r2SCAN predicts that Mn₂As (dimanganese arsenide) [P4/nmm] has an average Bader charge of Mn of 0.64 e and an average Bader charge of As of -1.27 e. r²SCAN+U predicts that CrAg₃F₇ [Cm] has a single-axis rms displacement u_rms (Ag, 0 K) of 0.049 Å, a single-axis rms displacement u_rms (Cr, 0 K) of 0.042 Å and a single-axis rms displacement u_rms (F, 0 K) of 0.070 Å. r2SCAN gives Ni₄La₂Ge₃Si [P4̄m2] a La 5d orbital occupancy per atom of 2.3, an EF-referenced center of mass of the occupied La 5d partial DOS of -2.83 eV, a La 4f orbital occupancy per atom of 0.2, an EF-referenced center of mass of the occupied La 4f partial DOS of -1.90 eV, a Ni 3d orbital occupancy per atom of 8.9 and an EF-referenced center of mass of the occupied Ni 3d partial DOS of -2.02 eV. r²SCAN+rVV10 predicts that Ho₃NTe₃ [P2₁/c] has a hole effective mass at 13° from [101] of 0.22 m₀, a hole effective mass at 9° from [101̄] of 0.71 m₀ and a mh* (∥ b) of 1.0 m₀. r²SCAN+rVV10 predicts that TlInBrCl [R3m] has a Br 4p orbital occupancy per atom of 5.3, a Br 4p-band center vs. VBM (occupied states) of -2.78 eV, a Cl 3p orbital occupancy per atom of 5.4 and a Cl 3p-band center vs. VBM (occupied states) of -3.11 eV. HSE06 predicts that a random alloy of Mg0.125Zn0.875SiP2 [I-42d] has a computed energy gap of 2.00 eV. r2SCAN gives CdAg₂GeS₄ [Pna2₁] a phonon-induced slope of Eg(T) at 300 K without thermal expansion of -0.23 meV/K, an electron-phonon zero-point renormalization of the band gap (fixed lattice) of -85 meV and an explicit electron-phonon contribution to the Eg shift at 300 K (zero-point plus thermal) of -120 meV. PBEsol predicts that Heusler Co₂MnSi (-1% biaxial strain in the (001) plane) has a minimum optical phonon frequency ω_min at the Γ point (imaginary modes negative) of 258.4 1/cm. GFN1-xTB (tight binding) predicts that Al₃InP₂As₂ [R3m] (+2% biaxial strain in the (0001) plane) has a mean atomic volume of 23.3 Å^3/atom. r2SCAN predicts that the (101̄0) surface plane of Nb₂LiNaSe₄ [P3̄m1] (9.1 Å film) has an average distance from each atom to its closest neighbor of 2.630 Å, a slab thickness between the outermost nuclei of 8.499 Å and a minimum nearest-neighbour distance of 2.560 Å. r²SCAN+rVV10 predicts that inverse perovskite PbSr₃O has a CIE 1976 lightness of 66, a colour parameter a* of 1, a CIELAB b* of -3 and a CIELAB chroma C* of 3. r²SCAN+rVV10 predicts that GaSr₂N [Pnma] has a real part ε1 of the complex permittivity for 633 nm light of 3.4 and an imaginary part of the dielectric function at 633 nm of 3.2.